First-principles data

| Crystal | Symmetry | Method | Result |
|---|---|---|---|
| Cd₂Sc₃InO₈ | R3̄m, no. 166 | r2SCAN meta-GGA | unit cell volume (hexagonal axes) 556.4 Å³; number of atoms in the cell 42 |
| Ce₂Br₃Cl₂ | C2/m, no. 12 | r²SCAN+U | volume of the unit cell (14 atoms) 428.4 Å³; volume per atom 30.60 Å³ |
| ScBe₂CN | P3m1, no. 156 | r²SCAN+rVV10 | cell volume V (Z = 1) 43.15 Å³; volume per atom 8.630 Å³ |
| CuNb2S5O | P1 | r2SCAN meta-GGA | cell volume (9 atoms) 191.9 Å³ |
| Na₂TlPO₄ | I4̄2m, no. 121 | DFT (PBEsol) | cell volume (Z = 2) 231.7 Å³ |
| LaPb | I4₁/amd, no. 141 | r2SCAN meta-GGA | unit cell volume 258.7 Å³; number of atoms in the cell 8; volume per atom 32.33 Å³ |
| LiPt2CuH | P4/mmm | r2SCAN meta-GGA | volume of the conventional unit cell 55.65 Å³; number of atoms in the cell 5; volume per atom 11.13 Å³ |
| Rb₃ScNb₂O₈ | P3̄m1, no. 164 | r2SCAN meta-GGA | volume of the unit cell 247.0 Å³; number of formula units Z 1 |
| AlB₃As₄ | Imm2, no. 44 | PBE+D3(BJ) | unit cell volume 305.1 Å³; number of formula units Z 2; volume per atom 19.07 Å³ |
| BaReO3 | P63/mmc | DFT (PBE) | unit cell volume (10 atoms) 155.2 Å³ |
| MoSSe | P-6m2 | MACE-MPA-0+D3(BJ) (machine-learned potential) | unit cell volume 113.7 Å³; number of atoms in the cell 6; volume per atom 18.96 Å³ |
| monoclinic lanthanum orthovanadate | - | rev-vdW-DF2 | volume of the unit cell (24 atoms) 333.4 Å³; volume per atom 13.89 Å³ |